DFT results

Crystal, Symmetry, Method, Result
zinc-blende aluminium arsenide, F-43m, r²SCAN, conventional cell volume (Z = 4) 183.0 Å³
Co6Ga5Al, Cmmm, MACE-MPA-0 (machine-learned potential), conventional cell volume (Z = 2) 285.5 Å³; volume per atom 11.90 Å³
Li4SeS, P4/mmm, PET-OMat-S (machine-learned potential), conventional cell volume (6 atoms) 100.1 Å³
Ba2Pt2Au, Immm, r²SCAN, conventional cell volume (Z = 2) 261.2 Å³
MgZn3S4, Pm, PBEsol, conventional cell volume 160.3 Å³; number of atoms in the cell 8
Sr3Ir4Sn4, I-43m, PBE, conventional cell volume (22 atoms) 545.8 Å³
Nb2Rh9Zn, P4/mmm, r²SCAN, conventional cell volume 170.6 Å³; number of formula units Z 1
Ta4Si3Ge, Pmmm, PET-OMat-S (machine-learned potential), conventional cell volume 129.3 Å³; number of formula units Z 1
ZrSiO4, Imm2, PBE, conventional cell volume (24 atoms) 583.5 Å³; volume per atom 24.31 Å³
silicon(IV) selenide, P-4m2, PET-OMat-S+D3(BJ) (machine-learned potential), conventional cell volume (Z = 1) 72.44 Å³
ScRhNiZn, F-43m, BLYP, conventional cell volume 243.2 Å³; number of formula units Z 4
YFe2SiC, Cmcm, r²SCAN, conventional cell volume (Z = 4) 271.4 Å³
TiNb2N, P4/nmm, LDA, conventional cell volume 107.2 Å³; number of atoms in the cell 8
Ti4AlN3, P6_3/mmc, MACE-MPA-0 (machine-learned potential), conventional cell volume (Z = 2) 181.1 Å³
Sr2Zn3Al, P-6m2, r²SCAN, conventional cell volume (6 atoms) 153.2 Å³
TeSO4, C2/c, r²SCAN+D3(BJ), conventional cell volume (24 atoms) 446.8 Å³
perovskite scandium chromite, -, r²SCAN+U, conventional cell volume 199.4 Å³; number of atoms in the cell 20; volume per atom 9.970 Å³
KZn8GaAl10S24, P1, HSE06, conventional cell volume (44 atoms) 958.8 Å³
filled skutterudite LaRu4As12, -, r²SCAN, conventional cell volume (34 atoms) 624.2 Å³
Ba2AsO, C2/m, r²SCAN, conventional cell volume (Z = 4) 542.2 Å³; volume per atom 33.89 Å³
InTi3Se6, Cm, r²SCAN+rVV10, conventional cell volume 500.4 Å³; number of atoms in the cell 20
GeSi3C3Sn, Cm, vdW-DF3-opt1, conventional cell volume 222.3 Å³; number of atoms in the cell 16
Ca4AsS2Br, I4/mmm, r²SCAN+rVV10, conventional cell volume 396.6 Å³; number of atoms in the cell 16
Ni3Cu, C2/m, EAM (force field), conventional cell volume (8 atoms) 88.94 Å³
Ge3Se, Cmcm, HSE06, conventional cell volume (Z = 4) 326.4 Å³; volume per atom 20.40 Å³
La2TiN2Se2, I4/mmm, r²SCAN, conventional cell volume 264.0 Å³; number of formula units Z 2; volume per atom 18.86 Å³
TiCoGa2, Cmcm, PBEsol, conventional cell volume 222.7 Å³; number of atoms in the cell 16
AgCuZnGeTe4, I-4, HSE06+D3, conventional cell volume 441.0 Å³; number of atoms in the cell 16
MnNi7, Fm-3m, MACE-MPA-0 (machine-learned potential), conventional cell volume (32 atoms) 357.2 Å³
alpha-wolfram, -, CHGNet 0.3.0 (machine-learned potential), conventional cell volume (2 atoms) 32.32 Å³
BaCaAuAs, F-43m, WC, conventional cell volume (Z = 4) 432.1 Å³
CsRbPb2Bi2, Imm2, r²SCAN, conventional cell volume 510.8 Å³; number of formula units Z 2